MACE-MPA-0 (machine-learned potential) predicts that rutile VO2 (P42/mnm) (remark: doubtful: it relaxed to a cell whose proportions differ from the given one's by over 8%) has a volume of the unit cell (Z = 2) of 62.05 Å³.